DFT results

trigonal Mg<sub>3</sub>Pb<sub>3</sub>Se<sub>5</sub>Te (P3m1) was studied in GGA-PBEsol, where its volume of the unit cell (12 atoms) equals 387.7 Å³.